Calculated properties

Calculations on MgPb2SSe2 in Cmc21 with HISS yield a unit-cell volume of 659.1 Å³ and a number of atoms in the cell of 24.

With DFT (LDA), we obtain for RbNa2Au3Sb2 in R-3m a conventional cell volume (hexagonal axes) of 598.3 Å³, a number of formula units Z of 3 and a volume per atom of 24.93 Å³.

With DFT-HSE06, we obtain for Cu2ZnSnS4 (CZTS) in I-42m a unit-cell volume of 323.1 Å³ and a number of formula units Z of 2.

With DFT-r2SCAN, we obtain for Y2Zn3In3 in Pmmm a volume of the conventional unit cell (8 atoms) of 172.0 Å³.

Calculations on Ag2CdSnS2Se2 in Fmm2 with SevenNet-l3i5 (machine-learned potential) yield a cell volume (32 atoms) of 867.9 Å³.

With DFT-HSE06, we obtain for Ni3GeTe4 in I-42m a volume of the unit cell of 382.4 Å³ and a number of formula units Z of 2.

With r²SCANh, we obtain for Mg7Cd8SnSi16P32 in P2 a unit cell volume of 1347 Å³ and a number of formula units Z of 1.

With DFT-PBEsol, we obtain for RbLiCdSeS in C2221 a unit cell volume (Z = 4) of 497.0 Å³.

With r²SCAN+SOC, we obtain for Cs2K2AuCl3 in P4/mmm a unit cell volume (8 atoms) of 314.3 Å³.

With r²SCAN+D3(BJ), we obtain for PtSn4 in Ccce a volume of the conventional unit cell of 468.6 Å³, a number of formula units Z of 4 and a volume per atom of 23.43 Å³.

With DFT-PBE, we obtain for RuZr2N3 in P-3m1 a volume of the conventional unit cell of 67.23 Å³ and a number of atoms in the cell of 6.

With DFT-r2SCAN, we obtain for Cu2B2Se3S in C2 a unit-cell volume of 258.2 Å³ and a number of formula units Z of 2.

Calculations on Co2Pb5 in R-3m with MACE-MPA-0 (machine-learned potential) yield a unit cell volume (hexagonal axes, 21 atoms) of 528.7 Å³.

Calculations on IrPtCo6Si4 in Pm with PET-OMat-S (machine-learned potential) yield a cell volume (Z = 1) of 140.9 Å³.

With SevenNet-0 (machine-learned potential), we obtain for K5CuO2Te in P4/mmm a unit-cell volume of 267.5 Å³, a number of atoms in the cell of 9 and a volume per atom of 29.72 Å³.

Calculations on CuSbAs2 in I-42d with HISS yield a unit cell volume of 382.8 Å³ and a number of atoms in the cell of 16.

With vdW-DF-cx, we obtain for La2IrAg in R-3m a volume of the unit cell (hexagonal axes) of 335.4 Å³, a number of formula units Z of 3 and a volume per atom of 27.95 Å³.

With SevenNet-l3i5 (machine-learned potential), we obtain for Tl3Cu5O4 in C2 (remark: doubtful: it relaxed to a cell whose proportions differ from the given one's by over 8%) a volume of the unit cell (Z = 2) of 440.2 Å³.

With GFN1-xTB (tight binding), we obtain for Ga4NPAs2 in Fmm2 a unit cell volume (Z = 4) of 650.0 Å³.

Calculations on Cs3Cu2F7 in I4/mmm with r²SCAN+U yield a unit cell volume of 414.5 Å³ and a number of formula units Z of 2.

Calculations on Sr7Ga4Al6Ge36 in P23 with DFT-r2SCAN yield a cell volume of 1231 Å³, a number of atoms in the cell of 53 and a volume per atom of 23.22 Å³.

Calculations on Ta4Pt5Ge5 in P212121 with DFT-r2SCAN yield a cell volume (56 atoms) of 934.1 Å³.

Calculations on KNO2 (potassium nitrite) in P21/c with DFT-r2SCAN yield a unit-cell volume (16 atoms) of 281.3 Å³.

Calculations on LaMnFeGaGe in Imm2 with DFT-r2SCAN yield a volume of the conventional unit cell (Z = 2) of 191.8 Å³.